Calculated properties

Experiment gives FePd3 (Pm-3m) an ordered moment of 2.7 μB (Cu3Au type, for Fe). According to MS-PBEl, L12 FePd3 has a DOS near EF (about ±0.2 eV) of 0.706 states/eV per atom, an avg. Fermi velocity vF of 3.706 10⁵ m/s, a degree of spin polarisation around EF of -43.15 % and a max. atomic spin moment ms of 3.446 Bohr magnetons.
According to hybrid DFT (HSE06), HfNbPd4 (Pmmm, #47) has a DOS near EF (about ±0.2 eV) of 0.292 states/eV per atom.